Calculated properties

With SOGGA11, we obtain for MgTaZn (P4/nmm) a volume of the unit cell (Z = 2) of 111.3 Å³ and a volume per atom of 18.55 Å³. With HSEsol, we obtain for Na2SiN2 (Ibam) a volume of the unit cell of 244.0 Å³ and a number of atoms in the cell of 20. Calculations on Pt6CoAl2 (Fmmm) with DFT-r2SCAN yield a volume of the unit cell (36 atoms) of 518.6 Å³. Calculations on CsPb2F5 (I4/mmm) with DFT-r2SCAN yield a volume of the unit cell of 309.8 Å³ and a number of atoms in the cell of 16.